Task: estimate the r²SCAN result for Ag$_3$CrF$_7$ (Cmmm, #65).
Answer: magnon energy bandwidth 26 meV

Q: What does r²SCAN give for LaSr$_4$Zn$_5$ (P4/mmm, #123)?
A: The magnon energy bandwidth is 229 meV.